First-principles data

Task: estimate the DFT-r2SCAN result for Ga$_2$Ge$_3$RuTi$_3$ (space group Amm2).
Answer: formation energy -0.4 eV per atom

Q: What does PET-OMat-S+D3(BJ) (machine-learned potential) give for a sheet of BiSbSeTe2 (space group Cm) (1 layer)?
A: The formation energy is -0.1 eV per atom.

Task: estimate the r²SCAN+rVV10 result for MgO$_{12}$Rb$_2$Sb$_4$ (space group R$\bar{3}$).
Answer: formation energy -1.9 eV per atom

Q: What does DFT-r2SCAN give for NbPd2Pt (space group Pmn21)?
A: The formation energy is -0.6 eV per atom.

Q: What does WC give for CoLiSe$_2$ (space group R$\bar{3}$m)?
A: The formation energy is -0.6 eV per atom.

Q: What does DFT-r2SCAN give for GeLa$_2$Mg (space group P4/mmm)?
A: The formation energy is -0.5 eV per atom.

Q: What does DFT-r2SCAN give for LiB2C5N (space group Pnma)?
A: The formation energy is -0.4 eV per atom.

Q: What does DFT-r2SCAN give for B$_2$STa$_3$ (space group P6$_3$/mmc)?
A: The formation energy is -0.8 eV per atom.

Task: estimate the RPA@r²SCAN result for PdPt$_3$V$_2$ (space group Pmm2).
Answer: formation energy -0.6 eV per atom

Q: What does DFT-HSE06 give for Li2CoP4O12 (space group P-1)?
A: The formation energy is -2.3 eV per atom.

Task: estimate the DFT-r2SCAN result for Dy$_2$HgNi$_2$ (space group Cmmm).
Answer: formation energy -0.5 eV per atom

Q: What does r²SCAN+rVV10 give for MgS$_2$Y$_4$ (space group Cmcm)?
A: The formation energy is -1.3 eV per atom.

Q: What does PET-OMat-S (machine-learned potential) give for WMoRu2 (space group P4/mmm)?
A: The formation energy is 0.1 eV per atom.

Task: estimate the DFT-r2SCAN result for Cu$_2$NiW (space group P$\bar{3}$).
Answer: formation energy 0.0 eV per atom

Task: estimate the r²SCAN+rVV10 result for Bi$_2$Er$_6$Mn (space group P$\bar{6}$2m).
Answer: formation energy -0.6 eV per atom

Task: estimate the DFT-r2SCAN result for AgLa$_2$Rh$_4$Sn$_3$ (space group P$\bar{4}$m2).
Answer: formation energy -0.7 eV per atom

Task: estimate the DFT-r2SCAN result for O$_4$PdSc$_2$ (space group Cmce).
Answer: formation energy -2.8 eV per atom

Task: estimate the r²SCAN+rVV10 result for FePd2Te6 (space group C2/m).
Answer: formation energy -0.2 eV per atom

Task: estimate the DFT-HSE06 result for HfMg$_3$Pd$_3$Ti$_2$Zr$_3$ (space group Cmm2).
Answer: formation energy -0.4 eV per atom

Task: estimate the DFT-HSE06 result for Be$_3$Te$_4$Zn (space group P$\bar{4}$3m).
Answer: formation energy -0.5 eV per atom

Task: estimate the DFT-PBEsol result for NiPdSi$_4$Zr$_2$ (space group Pm).
Answer: formation energy -0.5 eV per atom

Q: What does DFT-r2SCAN give for PdF2-type NiF2 (space group Pa-3)?
A: The formation energy is -2.2 eV per atom.
Experiment gives NiF2 (P42/mnm) a formation enthalpy of -157.2 kcal/mol (298 K).

Task: estimate the SevenNet-0 (machine-learned potential) result for chalcopyrite cadmium germanium phosphide (space group I$\bar{4}$2d).
Answer: formation energy -0.1 eV per atom
When it is measured, the formation enthalpy is -97.2 kJ/mol.

Q: What does DFT-r2SCAN give for K2NaO(NO2) (space group I4cm)?
A: The formation energy is -1.1 eV per atom.